Calculated properties

MACE-MPA-0 (machine-learned potential) predicts that trigonal Ag2H6Sn [P-3m1] has a unit cell volume (Z = 1) of 129.3 Å³ and a volume per atom of 14.37 Å³. r2SCAN gives trigonal O8Pb3Sn [P3_221] a unit cell volume (Z = 3) of 591.5 Å³ and a volume per atom of 16.43 Å³. r2SCAN+rVV10 gives HfO(NO3)2 [C2/c] a unit cell volume of 539.6 Å³, a number of formula units Z of 4 and a volume per atom of 13.49 Å³. PET-OMat-S (machine-learned potential) gives LiSnTeSe [R3m] a unit cell volume (hexagonal axes) of 304.7 Å³ and a number of atoms in the cell of 12. PET-MAD-S 1.6 (machine-learned potential) gives rhombohedral GaInO4Zn [R3m] a unit cell volume (hexagonal axes, 21 atoms) of 244.3 Å³. LDA predicts that filled skutterudite CeFe4P12 [Im-3] has a unit cell volume (34 atoms) of 449.1 Å³. PBEsol predicts that zincochromite (Cr2O4Zn) has a unit cell volume (Z = 8) of 565.0 Å³. PBEsol gives monoclinic Al3As2Ga2PSb2 [C2] (remark: doubtful: it relaxed to a cell whose proportions differ from the given one's by over 8%) a unit cell volume of 983.2 Å³ and a number of atoms in the cell of 40.